Computed values

Cl₈Li₂Mg₃ (space group R-3m) by r2SCAN meta-GGA → cell volume (hexagonal axes, Z = 3) 846.7 Å³
LaF3 (space group Pmmn) by r2SCAN meta-GGA → unit cell volume 101.4 Å³, number of formula units Z 2